DFT results

Within r2SCAN+rVV10, C2H9N4O4P in No. 9 is found to have a bulk modulus B0 of 18 GPa.

Within r²SCAN, anti-ThCr2Si2-type Gd2BiO2 is found to have a bulk modulus B0 of 73 GPa.

Within r²SCAN, ThMn4Al8 in I4/mmm is found to have a bulk modulus B0 of 95 GPa.

Within r²SCAN, Hf2ZrN4 in No. 63 is found to have a bulk modulus B0 of 246 GPa.